Simulation summary

- CuFeF₄ (copper iron fluoride) (space group I4/mcm, #140): r²SCAN (remark: the magnetic order is undecided) net spin moment 0.13 Bohr magnetons per atom
- elpasolite BiCs₂F₆Na (space group Fm3̄m, #225): r²SCAN (remark: without LO-TO splitting) highest phonon wavenumber at q = 0 (without LO–TO splitting) 452 cm^-1
- lithium vanadyl phosphate (space group Cmme, #67): r2SCAN+U calculated energy gap Eg of the framework with all Li atoms removed 1.84 eV
- intermetallic Ag₃Sn (space group Pm3̄m, #221): PBEsol (remark: doubtful) average vF 11.73 10⁵ m/s
- Hf3Zr3TcSb2 (space group P-62m): r²SCAN formation energy with respect to competing phases 21 meV atom⁻¹, density of states at the Fermi level 0.86 per eV per atom
- SrCaSn (space group Pnma): r2SCAN+rVV10, averaged at 300 K mean hole effective mass mh* 0.55 m₀
- indium monosulfide (space group P6₃/mmc, #194), nanosheet, layer count 3: PBE+D3(BJ) cleaving energy 0.30 J/m²
- C₄N₄PdRb₂ (space group P1̄, #2): HSE06 calculated band-gap energy 5.67 eV
- Sr2Sn (space group Pnma): r²SCAN calculated band-gap energy 0.52 eV
- Be2TeSe (space group P-4m2): rSCAN formation energy referenced to the F4̄3m phases of BeTe and BeSe 43.04 meV atom⁻¹
- MnUF₆ (manganese uranium fluoride) (space group P2₁/m, #11): r2SCAN+U (remark: the magnetic order is undecided) maximum atomic magnetic moment μ_max 4.25 μ_B, saturation magnetization 0.00 T, E(lowest non-FM order) − E(FM) 0.0 meV per magnetic atom
- As₂CaO₆ (space group P3̄1m, #162): r²SCAN largest principal effective mass of holes 8.31 m₀, energy separation to the next band at the valence band maximum 0.21 eV, smallest vertical energy difference between the electron band and the next band near the CB edge 1.64 eV, minimum VB1–VB2 splitting over states near the VBM 0.01 eV
- intermetallic CuAl₆ (space group R3̄, #148), at the lattice parameters of AgAl₆: LDA+SOC calculated band-gap energy 0.00 eV
- Sr₆Ni₂ReO₁₂ (strontium nickel rhenium oxide) (space group P1, #1): r2SCAN+U density ρ 5.62 g cm⁻³
- Ga₂AlSb₃ (gallium aluminum antimonide) (space group I4̄m2, #119): PW91 electron effective mass 0.03 m₀
- AsO₅Ta (space group P2₁/c, #14): r²SCAN average volume per atom 15.0 Å³ per atom
- zinc indium selenide (space group Ama2, #40): r²SCAN calculated band-gap energy 1.23 eV; vs experiment: ZnIn2Se4 (phase not stated): band gap 1.82 eV (one of three discrepant reported values)
- TaNb3 (space group Fm-3m): PBEsol mean density of states in a window of roughly ±0.4 eV centred on EF 1.332 states/eV per atom, Γ-point frequency of the computational cell's topmost phonon branch 211.1 cm^-1, ΔH_mix from the Im3̄m end members Nb and Ta -0.230 meV atom⁻¹
- Bi₂BrO₄Y (space group P4/mmm, #123): r2SCAN+rVV10 net spin moment 0.00 Bohr magnetons per atom
- intermetallic ScNi₂Cu₂ (space group I4/mmm, #139): r²SCAN average volume per atom 12.8 Å³ per atom
- cubic Cl₆Cs₂NaSb: r2SCAN+rVV10 average volume per atom 30.4 Å³ per atom
- Hg₂S₂TeZn (space group Imm2, #44): PET-OMat-S+D3(BJ) (machine-learned potential) average volume per atom 26.4 Å³ per atom
- BN (space group F-43m), -1% biaxial strain in the (111) plane: PW91 electron effective mass 0.39 m₀
- BrGeN (space group Cm, #8): r2SCAN+rVV10 net spin moment 0.00 Bohr magnetons per atom